Calculated properties

When TiWO5 (space group Amm2) (-3% biaxial strain in the (010) plane) is calculated with r2SCAN, the maximum first-shell bond length around titanium is 2.000 Å and the lattice strain perpendicular to the (010) planes is 1.615 %.

We ran r2SCAN on HfTiV2N4 (space group Pmm2) and found that its maximum first-shell bond length around titanium is 2.210 Å.

When TiTeSe2 (space group Pm) (+1.2% uniaxial strain along [100]) is calculated with r2SCAN+D3(BJ), the maximum first-shell bond length around titanium is 3.090 Å and the mean transverse normal strain is -0.160 %.